{"formula": "AsO2", "sg": "Pnma, No. 62", "xc": "r2SCAN+rVV10", "C_V at 50 K [J/(mol K)]": 10.5, "C_V at 100 K [J/(mol K)]": 25.2, "C_V at 200 K [J/(mol K)]": 43.2, "C_V at 298 K [J/(mol K)]": 54.0, "C_V at 600 K [J/(mol K)]": 67.5, "C_V at 1000 K [J/(mol K)]": 72.0}
{"formula": "BaLu2O4", "sg": "Pnma, No. 62", "xc": "r2SCAN", "C_V at 50 K [J/(mol K)]": 32.9, "C_V at 100 K [J/(mol K)]": 74.2, "C_V at 200 K [J/(mol K)]": 125.3, "C_V at 298 K [J/(mol K)]": 147.7, "C_V at 600 K [J/(mol K)]": 167.3, "C_V at 1000 K [J/(mol K)]": 171.5}
{"formula": "MgCdSe2", "sg": "I-42d, No. 122", "xc": "r2SCAN+rVV10", "C_V at 50 K [J/(mol K)]": 36.4, "C_V at 100 K [J/(mol K)]": 65.2, "C_V at 200 K [J/(mol K)]": 87.6, "C_V at 298 K [J/(mol K)]": 93.6, "C_V at 600 K [J/(mol K)]": 98.4, "C_V at 1000 K [J/(mol K)]": 99.2}
{"formula": "ZrTiN2", "sg": "R-3m, No. 166", "xc": "r2SCAN", "C_V at 50 K [J/(mol K)]": 6.8, "C_V at 100 K [J/(mol K)]": 28.0, "C_V at 200 K [J/(mol K)]": 60.0, "C_V at 298 K [J/(mol K)]": 76.8, "C_V at 600 K [J/(mol K)]": 93.2, "C_V at 1000 K [J/(mol K)]": 97.2}
{"formula": "Li(O2)4", "sg": "R-3m, No. 166", "xc": "r2SCAN", "C_V at 50 K [J/(mol K)]": 54.0, "C_V at 100 K [J/(mol K)]": 117.0, "C_V at 200 K [J/(mol K)]": 164.7, "C_V at 298 K [J/(mol K)]": 180.0, "C_V at 600 K [J/(mol K)]": 201.6, "C_V at 1000 K [J/(mol K)]": 214.2}
{"formula": "Ba2SrCaSb2O", "sg": "Immm", "xc": "r2SCAN+rVV10", "C_V at 50 K [J/(mol K)]": 79.1, "C_V at 100 K [J/(mol K)]": 130.9, "C_V at 200 K [J/(mol K)]": 159.6, "C_V at 298 K [J/(mol K)]": 167.3, "C_V at 600 K [J/(mol K)]": 172.9, "C_V at 1000 K [J/(mol K)]": 173.6}
{"formula": "LaOTeSe2", "sg": "P4/nmm", "xc": "r2SCAN", "C_V at 50 K [J/(mol K)]": 47.0, "C_V at 100 K [J/(mol K)]": 83.0, "C_V at 200 K [J/(mol K)]": 108.5, "C_V at 298 K [J/(mol K)]": 116.5, "C_V at 600 K [J/(mol K)]": 122.5, "C_V at 1000 K [J/(mol K)]": 124.0}
{"formula": "K2ScSi4O10F", "sg": "I4/m, No. 87", "xc": "r2SCAN", "C_V at 50 K [J/(mol K)]": 56, "C_V at 100 K [J/(mol K)]": 135, "C_V at 200 K [J/(mol K)]": 241, "C_V at 298 K [J/(mol K)]": 304, "C_V at 600 K [J/(mol K)]": 392, "C_V at 1000 K [J/(mol K)]": 427}